{"formula": "Cu2MgO4", "sg": "I4_1/amd", "xc": "r2SCAN", "ab-plane hole mass [m₀]": 6.6, "hole effective mass along c [m₀]": 2.6}
{"formula": "Cs3DyEr2Te6", "sg": "C2/m", "xc": "r²SCAN+rVV10", "remark": "4f levels left out", "E above hull [meV atom⁻¹]": 0.0, "density [g/cm3]": 6.01, "ΔHf (incl. SOC) [eV atom⁻¹]": -1.634}
{"formula": "KNaSmTaO5", "sg": "P4/nmm", "case": "at 300 K", "xc": "r2SCAN", "lattice thermal conductivity κL [W/(m·K)]": 2.8, "isotopically pure lattice thermal conductivity [W/(m·K)]": 2.8, "lattice thermal conductivity at a grain size of 100 nm [W/(m·K)]": 2.1, "thermal diffusivity of the lattice [mm²/s]": 1.2, "isochoric heat capacity Cv [MJ/(m³ K)]": 2.26, "heat-capacity-weighted mean anharmonic linewidth relative to frequency (%)": 4.4}
{"formula": "K3Ca12Bi4Se3Br9", "sg": "Pm-3n", "xc": "r2SCAN", "net magnetization [μ_B/atom]": 0.00}
{"formula": "MgF2", "sg": "Pa-3", "measured": "MgF2 (P42/mnm): refractive index = 1.384 (middle of the visible, about 550 nm); MgF2 (rutile, P42/mnm): electronic permittivity = 1.91", "xc": "r²SCAN shifted to the HSE06 gap", "refractive index n (λ → ∞)": 1.40, "electronic dielectric constant": 1.97, "n(589 nm)": 1.41, "V-number": 130, "E_onset (direct absorption, α = 1/μm) [eV]": 9.40, "calculated absorption threshold measured from the band-gap energy [eV]": 0.01}
{"formula": "Ni3AuIn2", "sg": "P6/mmm", "xc": "r²SCAN+rVV10", "average DOS within approximately ±0.2 eV of the Fermi level [states/eV per atom]": 0.734}
{"formula": "V3Mn2Fe", "sg": "P4/mmm", "xc": "optB88-vdW+SOC", "net magnetization [μ_B/atom]": 0.06}
{"formula": "PtSnTe", "sg": "Pca2_1", "case": "p-type carriers", "xc": "HSE06 + spin-orbit coupling", "maximum PF/τ at 300 K [×10¹⁰ W/(m K² s)]": 24, "maximum PF/τ at 600 K [×10¹⁰ W/(m K² s)]": 62, "maximum PF/τ at 900 K [×10¹⁰ W/(m K² s)]": 88}
{"formula": "CaAl2SiO6", "sg": "Cc", "case": "B_Si, at the defect's most favorable μ limit", "xc": "r²SCAN with HSE06 band edges", "E_f(q = +2, EF = E_VBM) [eV]": 2.09, "E_f(q = +1, EF = E_VBM) [eV]": 1.65, "E_f(q = 0, EF = E_VBM) [eV]": 1.76, "E_f(q = -1, EF = E_VBM) [eV]": 3.01}
{"formula": "tetragonal NbO(PO4)", "case": "at T = 600 K", "xc": "r2SCAN", "upper cut-off frequency enclosing 50% of the integrated spectral thermal conductivity κ(ω) for 100 nm grains [cm⁻¹]": 124, "upper cut-off frequency enclosing 90% of the integrated spectral thermal conductivity κ(ω) for 100 nm grains [cm⁻¹]": 823}
{"formula": "Nb6MoPt", "sg": "I4/mmm", "xc": "r2SCAN", "Nb 4d PDOS at EF (states/eV/Nb atom)": 0.69, "Mo 4d PDOS at EF (states/eV/Mo atom)": 0.67, "Pt 5d PDOS at EF (states/eV/Pt atom)": 0.68}
{"formula": "LiCa2PuS4", "sg": "P2/m", "xc": "r2SCAN", "Pu-projected spin moment magnitude from a calculation with spin-orbit coupling [Bohr magnetons]": 4.52, "total spin magnetic moment with spin-orbit coupling [μB per formula unit]": 4.84}
{"formula": "SrVO3", "sg": "P2_1/m", "xc": "HSE06", "net magnetization [μ_B/atom]": 0.20}
{"formula": "Ni2MnGa", "sg": "Fm-3m", "xc": "r²SCAN + spin-orbit coupling", "orbital moment μL of Ni for spins parallel to the a axis [Bohr magnetons]": 0.031, "orbital moment μL of Mn for spins parallel to the a axis [Bohr magnetons]": 0.012}
{"formula": "Ba3AsN", "sg": "P63/mmc", "xc": "r²SCAN+rVV10", "electric field gradient Vzz at Ba [×10²¹ V/m²]": -6.90, "asymmetry parameter of the electric field gradient at Ba": 0.53, "magnitude of CQ(Ba) [MHz]": 39.4, "highest zero-field quadrupole resonance frequency of the Ba nuclei [MHz]": 20.6, "electric field gradient Vzz at As [×10²¹ V/m²]": 2.92, "asymmetry parameter of the electric field gradient at As": 0.00}
{"formula": "OsTe2", "sg": "P-31m", "case": "temperature: 300", "xc": "Boltzmann equation in PET-MAD, on a structure that the potential relaxed and DFT didn't", "proportion of lattice thermal conductivity due to interband phonon tunnelling at 300 K (Boltzmann transport, machine-learned interatomic potential) [%]": 1.34, "four-phonon scattering rate normalized to the total rate for heat-carrying phonons at 300 K (BTE with MLP force constants) [%]": 4.1, "Λ50 at 300 K (phonon BTE, MLIP) [nm]": 55.1, "lattice contribution to the a-axis thermal conductivity at 300 K (MLFF + BTE) [W/(m·K)]": 6.77, "lattice thermal conductivity along the b axis at 300 K from the Boltzmann transport equation with a machine-learning potential [W/(m·K)]": 6.77, "c-axis phonon thermal conductivity κph at T = 300 K (Boltzmann transport equation, MLFF) [W/(m·K)]": 9.16}
{"formula": "MoO(OH)", "sg": "Pnma", "xc": "r²SCAN+U", "density [g/cm3]": 5.46, "energy above the convex hull of competing phases [meV atom⁻¹]": -27}
{"formula": "C4H6N4O7", "sg": "P-1", "xc": "r²SCAN+rVV10", "mean C Bader volume [Å^3]": 6.6, "mean H Bader volume [Å^3]": 4.5, "mean O Bader volume [Å^3]": 14.9, "mean N Bader volume [Å^3]": 8.5}
{"formula": "La2SnO2S3", "sg": "Pnma", "case": "(011)-oriented surface, La-terminated, with S beneath", "xc": "r2SCAN", "calculated energy gap at the surface [eV]": 2.14}
{"formula": "TaPt6Ag", "sg": "P4/mmm", "xc": "r2SCAN", "ε2^inter(3 eV)": 19, "ε2^inter(5 eV)": 7.2}
{"formula": "VPd6Tl", "sg": "Fm-3m", "xc": "r2SCAN", "density [g/cm3]": 11.85, "energy above the convex hull of competing phases [meV atom⁻¹]": 80, "E_coh [eV atom⁻¹]": 4.12, "density of states at the Fermi level [per eV per atom]": 0.79}
{"formula": "Ba2CaInTe5", "sg": "Cmc2_1", "xc": "r²SCAN+rVV10", "calculated Eg (with SOC) [eV]": 0.00}
{"formula": "TeO3", "sg": "Pnna", "case": "(001) surface, ending in half a plane of O over Te, from the bulk band edges", "xc": "HSE06", "surface electron affinity [eV]": 7.82}
{"formula": "ScFe2SnO6", "sg": "R3", "case": "In substituting for Sn, 1 in 4", "xc": "r2SCAN", "remark": "doubtful", "average DOS within approximately ±0.4 eV of the Fermi level [states/eV per atom]": 0.367, "M_tot per cell [Bohr magnetons]": 0.686}
{"formula": "Nb6WRh", "sg": "I4/mmm", "xc": "r2SCAN", "spectral reflectance R(λ) at 450 nm [%]": 59, "spectral reflectance R(λ) at 550 nm [%]": 63, "spectral reflectance R(λ) at 633 nm [%]": 66, "spectral reflectance R(λ) at 650 nm [%]": 66}
{"formula": "BaCuAuP", "sg": "P4/nmm", "xc": "r2SCAN", "unscreened Drude plasma frequency ħω_p [eV]": 4.18, "smallest principal Drude plasma energy ħω_p [eV]": 0.88, "energy of the lowest plasmon mode [eV]": 10.77, "solar energy absorption of an opaque layer [%]": 52, "daylight transmittance of a 10 nm film [%]": 51, "spectral extent of optical hyperbolicity [eV]": 0.72}
{"formula": "V3O2F5", "sg": "Immm", "case": "at 300 K", "xc": "r²SCAN+U", "a-axis phonon thermal conductivity κph [W/(m·K)]": 14, "b-axis lattice thermal conductivity [W/(m·K)]": 11, "LTC along the c-axis [W/(m·K)]": 4.9}
{"formula": "La8P3S5", "sg": "R-3m", "xc": "r²SCAN+rVV10", "enthalpy of formation [eV atom⁻¹]": -2.27}
{"formula": "LiNbO2", "sg": "P6_3/mmc", "case": "uniaxial strain ∥ [11-20]: -2%", "xc": "PBEsol", "min. optical phonon freq. at Γ (imag. as negative) [cm⁻¹]": 69.46, "orientationally averaged electronic relative permittivity εr,∞": 8.483, "zero-frequency electronic refractive index (directional average)": 2.913}
{"formula": "C8H12ClNO6", "sg": "P-1", "xc": "r²SCAN+rVV10", "electric field gradient Vzz at N [×10²¹ V/m²]": 1.75, "asymmetry parameter of the electric field gradient at N": 0.40, "magnitude of CQ(N) [MHz]": 0.865, "highest zero-field quadrupole resonance frequency of the N nuclei [MHz]": 0.736, "electric field gradient Vzz at Cl [×10²¹ V/m²]": 0.82, "asymmetry parameter of the electric field gradient at Cl": 0.63}
{"formula": "DyYGeCl2", "sg": "P3m1", "xc": "r²SCAN+rVV10", "V/N [Å3/atom]": 26.1}
{"formula": "Fr2TlInCl6", "sg": "Fm-3m", "xc": "r²SCAN+rVV10", "average Bader charge of Fr [e]": 0.90, "average Bader charge of Tl [e]": 0.76, "average Bader charge of In [e]": 1.73, "average Bader charge of Cl [e]": -0.72}